Simulation summary

With DFT (r2SCAN), we obtain for Mg2Co2Al (space group Immm, No. 71) an E above hull of 235 meV atom⁻¹, an E_coh of 3.27 eV/atom, an electronic density of states at the Fermi level N(E_F) of 0.41 per eV per atom, a band-structure Sommerfeld coefficient γ_band of 4.85 mJ/(mol K²) and a density of 4.16 g/cm3.